Computed values

[DFT (r2SCAN)] Pr₄Na₅Ge₄O₁₆F (space group I-4): C16 = 0.8 GPa
[DFT (r2SCAN)] Ga₅Co₂Y₄ (space group P2/m): Y 4d partial density of states at the Fermi level per eV per Y atom = 0.56, Co 3d partial density of states at the Fermi level per eV per Co atom = 0.60, Ga 4s partial density of states at the Fermi level per eV per Ga atom = 0.033, Ga 4p partial density of states at the Fermi level per eV per Ga atom = 0.44
[DFT (r2SCAN)] Ti₂ZrSb (space group P4₂/mmc): cell volume per atom = 19 Å^3/atom
[r2SCAN+U] V₂NbO₆ (space group P1): C24 = 7.3 GPa, C25 = 8.4 GPa, C26 = -16.1 GPa, C34 = 0.1 GPa, C35 = 16.3 GPa, C36 = -4.8 GPa
[r2SCAN with HSE06 band edges] Y2(CO3)3 (space group I213), O vacancy, site 12b at 0.48 0 0.25: (2+/+) charge transition level above the VBM = 2.88 eV, (2+/+) charge transition level below the CBM = 4.85 eV, (+/0) charge transition level above the VBM = 3.28 eV, (+/0) charge transition level below the CBM = 4.45 eV, (0/-) charge transition level above the VBM = 6.40 eV, (0/-) charge transition level below the CBM = 1.33 eV
[DFT (r2SCAN)] Al₂Be₃Si₆O₁₈ beryl (11-20) surface (remark: perhaps lowered by a distortion): surface energy σ = 1.8 J/m²
[hybrid DFT (HSE06)] half-Heusler PdYSb (111) surface, terminated by a half-occupied layer of Y over Pd, from the bulk band edges: surface ionization energy = 2.1 eV
[r2SCAN with HSE06 band edges] Na3AsS3 (space group P213), Ge on As's site, in the growth that favours it most: defect formation energy E^f for a mid-gap Fermi level = 0.90 eV